Q: What does SevenNet-l3i5 (machine-learned potential) give for Li2ScInO4 [I-4m2]?
A: The unit-cell volume is 174.7 Å³ and the number of formula units Z is 2.

Task: estimate the DFT-r2SCAN result for Co6TiGe6 [No. 191].
Answer: unit-cell volume (13 atoms) 163.8 Å³ and volume per atom 12.60 Å³

Task: estimate the DFT (LDA) result for Zr2Ba2N5 [No. 123].
Answer: unit-cell volume 150.4 Å³ and number of atoms in the cell 9

Task: estimate the MACE-MPA-0 (machine-learned potential) result for CoTi2O4 [Fd-3m].
Answer: unit-cell volume 619.4 Å³ and number of formula units Z 8

Q: What does vdW-DF-cx give for Cd2HgS2Se [No. 156]?
A: The unit-cell volume (6 atoms) is 161.7 Å³ and the volume per atom is 26.94 Å³.

Task: estimate the PET-OMat-S (machine-learned potential) result for FeCo8Se6S2 [I4/mmm].
Answer: unit-cell volume 530.3 Å³, number of formula units Z 2 and volume per atom 15.60 Å³

Q: What does PBE+D3(BJ) give for TaWS2Se2 [No. 187]?
A: The unit-cell volume is 115.9 Å³ and the number of formula units Z is 1.

Q: What does DFT-PBE give for zinc-blende AlSb?
A: The unit-cell volume (Z = 4) is 240.8 Å³.

Q: What does r2SCAN+rVV10 give for Rb2InTe2 [P21/c]?
A: The unit-cell volume is 881.4 Å³, the number of atoms in the cell is 20 and the volume per atom is 44.07 Å³.

Task: estimate the vdW-DF2 result for B2 AuTm.
Answer: unit-cell volume 48.46 Å³ and number of formula units Z 1

Task: estimate the DFT-HSE06 result for WYO4Br [No. 2].
Answer: unit-cell volume (28 atoms) 506.8 Å³

Task: estimate the PET-OMAD-S (machine-learned potential) result for NbZrC2 [No. 166].
Answer: unit-cell volume (hexagonal axes) 141.3 Å³ and number of atoms in the cell 12

Task: estimate the DFT-r2SCAN result for Co2UGe2 [No. 139].
Answer: unit-cell volume 160.2 Å³, number of formula units Z 2 and volume per atom 16.02 Å³

Task: estimate the DFT-PBE result for L10 FePt [P4/mmm].
Answer: unit-cell volume (2 atoms) 27.97 Å³

Q: What does optB86b-vdW give for Zn2MgN2 [No. 164]?
A: The unit-cell volume (5 atoms) is 55.00 Å³.

Task: estimate the DFT-r2SCAN result for IrV5 [No. 65].
Answer: unit-cell volume (12 atoms) 159.5 Å³

Task: estimate the EAM (force field) result for TiAl3-type Pd3Ta.
Answer: unit-cell volume 125.9 Å³, number of atoms in the cell 8 and volume per atom 15.73 Å³

Q: What does DFT-PBEsol give for Na6OSe2 [No. 164]?
A: The unit-cell volume is 179.6 Å³, the number of atoms in the cell is 9 and the volume per atom is 19.96 Å³.

Task: estimate the DFT-r2SCAN result for Ga7NP3Bi3 [No. 160].
Answer: unit-cell volume (hexagonal axes) 989.5 Å³ and number of formula units Z 3

Q: What does DFT-r2SCAN give for Ga2Cu2Y [No. 129]?
A: The unit-cell volume is 167.8 Å³ and the number of atoms in the cell is 10.

Task: estimate the PET-OMAD-S+D3(BJ) (machine-learned potential) result for Ga4Se3S [No. 156].
Answer: unit-cell volume 177.9 Å³ and number of formula units Z 1

Task: estimate the OFR2 result for cubic Si3N4.
Answer: unit-cell volume 467.6 Å³ and number of atoms in the cell 56

Task: estimate the LAK result for B20 CoGe.
Answer: unit-cell volume 99.61 Å³ and number of atoms in the cell 8

Task: estimate the BEEF-vdW result for Ga3YLa2In3 [No. 38].
Answer: unit-cell volume 461.2 Å³, number of formula units Z 2 and volume per atom 25.62 Å³